Calculated properties

| compound | space group | case | functional | remark | result |
|---|---|---|---|---|---|
| hexagonal AlHfTi6 | P-6m2 | - | WC | - | volume per atom 17.2 Å3/atom |
| orthorhombic HfIn6Zr5 | Immm | Sc atom occupying a Zr lattice site (ScZr) (site 3 of 3), 1 of 15 replaced | r2SCAN | - | substitution energy -0.10 eV |
| triclinic Ag3Ga4 | P-1 | - | r2SCAN | - | spectral extent of optical hyperbolicity 0.00 eV; average interband ε₂ between 800 and 2500 nm 65 |
| tetragonal CHfN3V3 | P4/mmm | - | PET-OMat-S (machine-learned potential) | without LO-TO splitting | highest Γ-point phonon frequency 746 cm^-1 |